Simulation summary

SrAg₂GeSeS₃ in P1; HSE06 + spin-orbit coupling; Seebeck coefficient S of the undoped material in its most conductive direction at 600 K -299 μV/K; Seebeck coefficient S of the undoped material in its most conductive direction at 900 K -182 μV/K; intrinsic Seebeck coefficient along the second most conductive axis at 600 K -128 μV/K; intrinsic Seebeck coefficient along the second most conductive axis at 900 K -51 μV/K; thermoelectric power of the undoped crystal along its least conducting principal axis at 600 K -403 μV/K; thermoelectric power of the undoped crystal along its least conducting principal axis at 900 K -293 μV/K
IrBr₃ (iridium bromide) in C2/m; r²SCAN + spin-orbit coupling; Seebeck coefficient S of the undoped material in its most conductive direction at 900 K -188 μV/K; intrinsic Seebeck coefficient along the second most conductive axis at 900 K -704 μV/K; thermoelectric power of the undoped crystal along its least conducting principal axis at 900 K 358 μV/K